First-principles data

Within r²SCAN, tetragonal CoFe₆V in P4/mmm, No. 123 is found to have an energy above hull of 14 meV/atom, a cohesive energy of 4.78 eV/atom, a states at Fermi level of 0.36 per eV per atom, an unenhanced Sommerfeld coefficient of 6.88 mJ/(mol K²) and a density of 7.85 g/cm³.
CoRhGa2 in P4/mmm was studied in r²SCAN, where its energy above hull equals 22 meV/atom, its cohesive energy equals 4.40 eV/atom, its states at Fermi level equals 0.27 per eV per atom, its unenhanced Sommerfeld coefficient equals 2.56 mJ/(mol K²) and its density equals 9.74 g/cm³.
Within r²SCAN+rVV10, Na2PaNpTe4 in P2/m is found to have an energy above hull of 11 meV/atom, a cohesive energy of 4.21 eV/atom, a states at Fermi level of 0.29 per eV per atom, an unenhanced Sommerfeld coefficient of 5.44 mJ/(mol K²), a density of 6.64 g/cm³ and a formation energy with spin-orbit coupling of -1.165 eV/atom.
orthorhombic CoBaGe in Cmme, No. 67 was studied in r²SCAN+rVV10, where its energy above hull equals 138 meV/atom, its cohesive energy equals 4.12 eV/atom, its states at Fermi level equals 0.49 per eV per atom, its unenhanced Sommerfeld coefficient equals 3.45 mJ/(mol K²) and its density equals 5.36 g/cm³.
monoclinic Mg₂Ca₆Ba in C2/m, No. 12 was studied in r²SCAN, where its energy above hull equals 34 meV/atom, its cohesive energy equals 2.01 eV/atom, its states at Fermi level equals 1.00 per eV per atom, its unenhanced Sommerfeld coefficient equals 21.24 mJ/(mol K²) and its density equals 1.94 g/cm³.
orthorhombic Zr₄MgSc₂ in Cmmm, No. 65 was studied in r²SCAN, where its energy above hull equals 117 meV/atom, its cohesive energy equals 4.56 eV/atom, its states at Fermi level equals 1.19 per eV per atom, its unenhanced Sommerfeld coefficient equals 19.60 mJ/(mol K²) and its density equals 4.76 g/cm³.
Within r²SCAN, monoclinic Bi₂Pd₅Sb₂ in C2/m, No. 12 is found to have an energy above hull of 134 meV/atom, a cohesive energy of 3.60 eV/atom, a states at Fermi level of 0.43 per eV per atom, an unenhanced Sommerfeld coefficient of 9.18 mJ/(mol K²), a density of 11.08 g/cm³ and a formation energy with spin-orbit coupling of -0.213 eV/atom.
Within r²SCAN, tetragonal ZnVTi₂N in P4/mmm, No. 123 is found to have an energy above hull of 40 meV/atom, a cohesive energy of 4.96 eV/atom, a states at Fermi level of 0.28 per eV per atom, an unenhanced Sommerfeld coefficient of 3.25 mJ/(mol K²) and a density of 5.68 g/cm³.
Within r²SCAN, Ba4SrIr in C2/c is found to have an energy above hull of 34 meV/atom, a cohesive energy of 3.00 eV/atom, a states at Fermi level of 0.87 per eV per atom, an unenhanced Sommerfeld coefficient of 12.24 mJ/(mol K²), a density of 4.32 g/cm³ and a formation energy with spin-orbit coupling of -0.134 eV/atom.
Within r²SCAN, orthorhombic Zn₉Co₂Y₃ in Immm, No. 71 is found to have an energy above hull of 60 meV/atom, a cohesive energy of 2.79 eV/atom, a states at Fermi level of 0.55 per eV per atom, an unenhanced Sommerfeld coefficient of 17.9 mJ/(mol K²) and a density of 6.80 g/cm³.
Within r²SCAN, tetragonal TiGeSe in P4/nmm, No. 129 is found to have an energy above hull of 51 meV/atom, a cohesive energy of 4.55 eV/atom, a states at Fermi level of 0.24 per eV per atom, an unenhanced Sommerfeld coefficient of 1.68 mJ/(mol K²) and a density of 6.47 g/cm³.
Within r²SCAN, tetragonal Pd₉Mn₂Ta in P4/mmm, No. 123 is found to have an energy above hull of 16 meV/atom, a cohesive energy of 4.71 eV/atom, a states at Fermi level of 0.51 per eV per atom, an unenhanced Sommerfeld coefficient of 14.4 mJ/(mol K²), a density of 11.52 g/cm³ and a formation energy with spin-orbit coupling of -0.428 eV/atom.
monoclinic Pt₅Sc in C2/m, No. 12 was studied in r²SCAN, where its energy above hull equals 51 meV/atom, its cohesive energy equals 6.11 eV/atom, its states at Fermi level equals 0.83 per eV per atom, its unenhanced Sommerfeld coefficient equals 11.76 mJ/(mol K²), its density equals 18.01 g/cm³ and its formation energy with spin-orbit coupling equals -0.681 eV/atom.
Within r²SCAN, orthorhombic Pt₃Ni₅ in Cmmm, No. 65 is found to have an energy above hull of 13 meV/atom, a cohesive energy of 5.14 eV/atom, a states at Fermi level of 1.24 per eV per atom, an unenhanced Sommerfeld coefficient of 23.44 mJ/(mol K²), a density of 14.54 g/cm³ and a formation energy with spin-orbit coupling of -0.091 eV/atom.
Within r²SCAN, monoclinic Co₂Er₃Ge₄ in C2/m, No. 12 is found to have an energy above hull of 5 meV/atom, a states at Fermi level of 0.46 per eV per atom, an unenhanced Sommerfeld coefficient of 9.81 mJ/(mol K²), a density of 9.23 g/cm³ and a net moment without 4f moments of 0.00 μB per formula unit.
LaPdAuSn in P-3m1 was studied in r²SCAN, where its energy above hull equals 51 meV/atom, its cohesive energy equals 4.50 eV/atom, its states at Fermi level equals 0.65 per eV per atom, its unenhanced Sommerfeld coefficient equals 6.16 mJ/(mol K²), its density equals 10.05 g/cm³ and its formation energy with spin-orbit coupling equals -0.822 eV/atom.
Y4Rh2Pt in R-3m was studied in r²SCAN, where its energy above hull equals 39 meV/atom, its cohesive energy equals 5.61 eV/atom, its states at Fermi level equals 0.45 per eV per atom, its unenhanced Sommerfeld coefficient equals 7.42 mJ/(mol K²), its density equals 7.86 g/cm³ and its formation energy with spin-orbit coupling equals -0.885 eV/atom.
Within r²SCAN, CuInGa2 in Cmcm is found to have an energy above hull of 95 meV/atom, a cohesive energy of 2.97 eV/atom, a states at Fermi level of 0.37 per eV per atom, an unenhanced Sommerfeld coefficient of 3.52 mJ/(mol K²) and a density of 7.52 g/cm³.
Ca3Ag11 in Immm was studied in r²SCAN, where its energy above hull equals 40 meV/atom, its cohesive energy equals 2.87 eV/atom, its states at Fermi level equals 0.32 per eV per atom, its unenhanced Sommerfeld coefficient equals 10.6 mJ/(mol K²) and its density equals 7.26 g/cm³.
Within r²SCAN, tetragonal SnPd₉V₂ in P4/mmm, No. 123 is found to have an energy above hull of 7 meV/atom, a cohesive energy of 4.47 eV/atom, a states at Fermi level of 0.39 per eV per atom, an unenhanced Sommerfeld coefficient of 11.2 mJ/(mol K²), a density of 10.82 g/cm³ and a formation energy with spin-orbit coupling of -0.343 eV/atom.
monoclinic Zr₄CO in P2/m, No. 10 was studied in r²SCAN, where its energy above hull equals 68 meV/atom, its cohesive energy equals 6.85 eV/atom, its states at Fermi level equals 0.70 per eV per atom, its unenhanced Sommerfeld coefficient equals 9.96 mJ/(mol K²) and its density equals 6.52 g/cm³.
Within r²SCAN+U, CsNiTc2O8 in P-1 is found to have an energy above hull of 61 meV/atom, a states at Fermi level of 0.38 per eV per atom, an unenhanced Sommerfeld coefficient of 10.8 mJ/(mol K²) and a density of 4.03 g/cm³.
Within r²SCAN, VNi6Ir in Amm2 is found to have an energy above hull of 37 meV/atom, a cohesive energy of 5.09 eV/atom, a states at Fermi level of 0.94 per eV per atom, an unenhanced Sommerfeld coefficient of 17.60 mJ/(mol K²), a density of 10.94 g/cm³ and a formation energy with spin-orbit coupling of -0.131 eV/atom.
Within r²SCAN, monoclinic Al₂AgLa₂ in C2/m, No. 12 is found to have an energy above hull of 47 meV/atom, a cohesive energy of 3.99 eV/atom, a states at Fermi level of 0.74 per eV per atom, an unenhanced Sommerfeld coefficient of 8.75 mJ/(mol K²) and a density of 5.57 g/cm³.
Within r²SCAN, Ca2Rh3IrGe4 in P-4m2 is found to have an energy above hull of 0.0 meV/atom, a cohesive energy of 5.15 eV/atom, a states at Fermi level of 0.27 per eV per atom, an unenhanced Sommerfeld coefficient of 6.3 mJ/(mol K²), a density of 8.09 g/cm³ and a formation energy with spin-orbit coupling of -0.831 eV/atom.
hexagonal SnNiSc in P6̄2m, No. 189 was studied in r²SCAN, where its energy above hull equals 0.0 meV/atom, its cohesive energy equals 4.63 eV/atom, its states at Fermi level equals 0.29 per eV per atom, its unenhanced Sommerfeld coefficient equals 2.04 mJ/(mol K²), its density equals 7.02 g/cm³ and its formation energy with spin-orbit coupling equals -0.646 eV/atom.
Within r²SCAN, monoclinic Pt₃Rh₂Mn in C2/c, No. 15 is found to have an energy above hull of 60 meV/atom, a cohesive energy of 5.47 eV/atom, a states at Fermi level of 1.05 per eV per atom, an unenhanced Sommerfeld coefficient of 14.82 mJ/(mol K²), a density of 16.08 g/cm³ and a formation energy with spin-orbit coupling of -0.277 eV/atom.
Sc5AsSe4 in Immm was studied in r²SCAN, where its energy above hull equals 20 meV/atom, its cohesive energy equals 5.10 eV/atom, its states at Fermi level equals 0.54 per eV per atom, its unenhanced Sommerfeld coefficient equals 12.8 mJ/(mol K²) and its density equals 5.01 g/cm³.
Within r²SCAN, NbFeNi2 in P4/mmm is found to have an energy above hull of 119 meV/atom, a cohesive energy of 5.18 eV/atom, a states at Fermi level of 0.45 per eV per atom, an unenhanced Sommerfeld coefficient of 4.24 mJ/(mol K²) and a density of 8.97 g/cm³.
Within r²SCAN, orthorhombic Al₁₀Ru₂Sr in Cmcm, No. 63 is found to have an energy above hull of 1 meV/atom, a cohesive energy of 4.34 eV/atom, a states at Fermi level of 0.33 per eV per atom, an unenhanced Sommerfeld coefficient of 10.3 mJ/(mol K²) and a density of 4.31 g/cm³.
NiZnP in F-43m was studied in r²SCAN, where its energy above hull equals 88 meV/atom, its cohesive energy equals 3.47 eV/atom, its states at Fermi level equals 0.42 per eV per atom, its unenhanced Sommerfeld coefficient equals 3.00 mJ/(mol K²) and its density equals 6.39 g/cm³.
Within r²SCAN, orthorhombic Ga₄Ni₂HfSc in Amm2, No. 38 is found to have an energy above hull of 0.0 meV/atom, a cohesive energy of 4.53 eV/atom, a states at Fermi level of 0.23 per eV per atom, an unenhanced Sommerfeld coefficient of 4.40 mJ/(mol K²), a density of 8.53 g/cm³ and a formation energy with spin-orbit coupling of -0.643 eV/atom.